{"formula": "cubic Na(100)/cubic Ti₃AlC(100) interface", "xc": "r2SCAN+rVV10", "work of separation [J/m^2]": 1.04, "minimum distance across the interface d_min [angstrom]": 2.47, "contact potential difference V_CPD [eV]": -1.72}
{"formula": "cubic CuAu₃(100)/cubic TiN(100) interface", "xc": "r2SCAN+rVV10", "work of separation [J/m^2]": 1.69, "minimum distance across the interface d_min [angstrom]": 1.96, "contact potential difference V_CPD [eV]": 2.15}
{"formula": "orthorhombic Ag₃Sn(100)/orthorhombic CaNb₂O₆(100) interface", "xc": "r2SCAN+rVV10", "remark": "this method failed a lab check: work of separation", "work of separation [J/m^2]": 0.59}
{"formula": "orthorhombic Ba₂PdF₆(100)/cubic SrS(100) interface", "xc": "r2SCAN+rVV10", "work of separation [J/m^2]": 1.13, "minimum distance across the interface d_min [angstrom]": 2.36, "interface dipole barrier [eV]": 0.736}
{"formula": "Ag(001)/TiSi(210) (FeB type)", "xc": "r2SCAN+rVV10", "work of separation [J/m^2]": 2.11, "W_adh (upper limit 2 × metal surface energy) [J/m^2]": 2.11, "wetting angle [deg]": 51, "interlayer distance at the interface [angstrom]": 1.91}
{"formula": "Fm-3m Al(111) on P4/nmm InBi(001)", "xc": "r2SCAN+rVV10", "work of separation [J/m^2]": 0.650, "minimum distance across the interface d_min [angstrom]": 2.99, "contact potential difference V_CPD [eV]": -0.367}
{"formula": "P63mc ZnO(11-20) on Cm ScAl3N4(010) [wurtzite (11-20)]", "xc": "r2SCAN+rVV10", "work of separation [J/m^2]": 3.83, "minimum distance across the interface d_min [angstrom]": 1.84, "interface dipole barrier [eV]": 0.804}
{"formula": "cubic ZrW₂(110)/rhombohedral LaAlO₃(101̄4) interface", "xc": "r2SCAN+rVV10", "remark": "this method failed a lab check: work of separation", "work of separation [J/m^2]": 2.60}
{"formula": "P-3m1 TiSe2(0001) on P4/mmm TaRu(101)", "xc": "r2SCAN+rVV10", "work of separation [J/m^2]": 1.89, "minimum distance across the interface d_min [angstrom]": 2.50, "contact potential difference V_CPD [eV]": 0.831}
{"formula": "tetragonal CuBSe₂(101)/cubic Si(110) interface, coincidence cell 3", "xc": "r2SCAN+rVV10", "work of separation [J/m^2]": 1.54, "minimum distance across the interface d_min [angstrom]": 2.31, "interface dipole barrier [eV]": -0.395}
{"formula": "I-42d AgInS2(110) on I-42d AgGaSe2(110), fit 2", "xc": "r2SCAN+rVV10", "work of separation [J/m^2]": 1.06, "closest atomic contact across the interface [angstrom]": 2.29, "interface dipole potential step [eV]": 0.03}
{"formula": "cubic ScS(100)/trigonal Ta₂C(011̄1) interface, coincidence cell 2", "xc": "r2SCAN+rVV10", "work of separation [J/m^2]": 1.64, "minimum distance across the interface d_min [angstrom]": 2.36, "contact potential difference V_CPD [eV]": -1.71}